- In5P2Sb3 [I-4m2]: SevenNet-0 (machine-learned potential) unit cell volume 646.0 Å³, number of atoms in the cell 20
- KNaTeCl6 [P312]: r2SCAN+rVV10 volume of the conventional unit cell 269.6 Å³, number of atoms in the cell 9
- Ni3CuAl2 [P3m1]: PBEsol volume of the conventional unit cell (6 atoms) 71.84 Å³
- Al4P3Bi [I-42m]: GFN1-xTB (tight binding) volume of the conventional unit cell (16 atoms) 394.6 Å³, volume per atom 24.67 Å³